Simulation summary

TeSbI (space group P21/m) by LDA -> unit-cell volume (Z = 2) 210.2 Å³
Hf4C3O (space group Cmmm) by r²SCAN+rVV10 -> unit-cell volume (Z = 2) 195.5 Å³, volume per atom 12.22 Å³
trigonal iridium ditelluride by r²SCAN+rVV10 -> unit-cell volume 73.05 Å³, number of atoms in the cell 3
LaGeS (space group P4/nmm) by rMS-RPBEl -> unit-cell volume (6 atoms) 146.0 Å³
HfTaNbN3 (space group Cm) by MACE-MPA-0 (machine-learned potential) -> unit-cell volume 265.2 Å³, number of atoms in the cell 24
indium(I) bromide (space group Cmcm) by PBEsol -> unit-cell volume 242.1 Å³, number of atoms in the cell 8, volume per atom 30.26 Å³
HfZn2Ge (space group P4/mmm) by PBEsol -> unit-cell volume 63.19 Å³, number of atoms in the cell 4
osbornite (titanium nitride) by PBE -> unit-cell volume 76.62 Å³, number of atoms in the cell 8